DFT results

1. Zr2CuAl2 (No. 12): r2SCAN meta-GGA Re(ε) at 633 nm -2.2, ε″(633 nm) 15